At the DFT-r2SCAN level, tetragonal Sc2MgP2 (P4/mbm) shows an energy above hull of 129 meV/atom, a cohesive energy of 4.53 eV/atom, a states at Fermi level of 0.11 per eV per atom, an unenhanced Sommerfeld coefficient of 1.35 mJ/(mol K²) and a density of 3.29 g/cm³. At the DFT-r2SCAN level, Zn6Ga8Sn (R-3) shows an energy above hull of 107 meV/atom, a cohesive energy of 2.21 eV/atom, a states at Fermi level of 0.29 per eV per atom, an unenhanced Sommerfeld coefficient of 10.3 mJ/(mol K²), a density of 6.71 g/cm³ and a formation energy with spin-orbit coupling of 0.108 eV/atom. According to r²SCAN+U+rVV10, monoclinic Li3Mn2Br8 (C2/m) has an energy above hull of 109 meV/atom, a states at Fermi level of 0.56 per eV per atom, an unenhanced Sommerfeld coefficient of 17.2 mJ/(mol K²) and a density of 3.74 g/cm³. At the r²SCAN+rVV10 level, monoclinic La3PTe2 (C2/c) shows an energy above hull of 26 meV/atom, a cohesive energy of 5.41 eV/atom, a states at Fermi level of 0.48 per eV per atom, an unenhanced Sommerfeld coefficient of 6.78 mJ/(mol K²), a density of 6.16 g/cm³ and a formation energy with spin-orbit coupling of -1.862 eV/atom. According to r²SCAN+DMFT at 600 K with a fixed double counting, rhombohedral Ta5Ga2C3 (R-3m) has a magnetic ions' share of the states at the poorer edge of the gap by DMFT, taken as 0 if there is no gap or a wide band sets it of 0.00 % and an electronic heat capacity coefficient by DMFT of 5.3 mJ/(mol K²). At the harmonic phonons (r²SCAN, with PBEsol's Born charges) level, cubic gadolinium titanate (Gd2Ti2O7) (Fd-3m) shows a ratio of the lowest phonon gap's upper edge to its lower (1 if there is no gap) by r2SCAN of 1.14, a zero-point energy by r2SCAN of 61.8 meV per atom, a vibrational entropy at 298 K by r2SCAN of 245 J/(mol K) and a harmonic heat capacity at 298 K by r2SCAN of 216 J/(mol K). At the DFT-r2SCAN level, trigonal K2Mg2Si2O7 (P-31m) shows a vibrational entropy (50 K) of 6 J/(mol K), a vibrational entropy (100 K) of 39 J/(mol K), a vibrational entropy (200 K) of 130 J/(mol K), a vibrational entropy (298 K) of 211 J/(mol K), a vibrational entropy (600 K) of 395 J/(mol K) and a vibrational entropy (1000 K) of 550 J/(mol K). According to DFT-r2SCAN, triclinic NbVCo3 (P-1) has an energy above hull of 82 meV/atom, a cohesive energy of 5.09 eV/atom, a states at Fermi level of 0.90 per eV per atom, an unenhanced Sommerfeld coefficient of 10.60 mJ/(mol K²) and a density of 8.48 g/cm³. According to DFT-r2SCAN, tetragonal ordered TiFeCoIn0.5Al0.5 (P-4m2) has an energy above hull of 140 meV/atom, a cohesive energy of 4.52 eV/atom, a states at Fermi level of 0.38 per eV per atom, an unenhanced Sommerfeld coefficient of 3.56 mJ/(mol K²) and a density of 7.21 g/cm³. At the DFT-r2SCAN level, tetragonal copper thiophosphate (Cu3PS4) (I-42m) shows a vibrational entropy (50 K) of 24.8 J/(mol K), a vibrational entropy (100 K) of 75.2 J/(mol K), a vibrational entropy (200 K) of 164.0 J/(mol K), a vibrational entropy (298 K) of 231.2 J/(mol K), a vibrational entropy (600 K) of 361.6 J/(mol K) and a vibrational entropy (1000 K) of 461.6 J/(mol K). At the DFT-r2SCAN level, orthorhombic Ba2PtIn (Amm2) shows an energy above hull of 90 meV/atom, a cohesive energy of 3.69 eV/atom, a states at Fermi level of 0.87 per eV per atom, an unenhanced Sommerfeld coefficient of 8.20 mJ/(mol K²), a density of 6.88 g/cm³ and a formation energy with spin-orbit coupling of -0.627 eV/atom. At the DFT-r2SCAN level, stannite-type copper cobalt tin selenide (Cu2CoSnSe4) shows an isochoric heat capacity (50 K) of 71.2 J/(mol K), an isochoric heat capacity (100 K) of 136.8 J/(mol K), an isochoric heat capacity (200 K) of 179.2 J/(mol K), an isochoric heat capacity (298 K) of 189.6 J/(mol K), an isochoric heat capacity (600 K) of 196.8 J/(mol K) and an isochoric heat capacity (1000 K) of 198.4 J/(mol K).